Simulation summary

Calculations on IrRh [No. 123] with GGA-PBE yield a unit cell volume of 28.53 Å³, a number of atoms in the cell of 2 and a volume per atom of 14.26 Å³.
With r²SCAN, we obtain for Li$_{3}$BaHoO$_{4}$ [No. 12] a unit cell volume (Z = 4) of 437.4 Å³.
Calculations on vacancy-ordered double perovskite rubidium hexachlorostannate with optB88-vdW yield a unit cell volume (Z = 4) of 1043 Å³ and a volume per atom of 28.98 Å³.
Calculations on HfZrN [No. 6] with PET-OMat-S (machine-learned potential) yield a unit cell volume of 190.0 Å³, a number of formula units Z of 4 and a volume per atom of 15.83 Å³.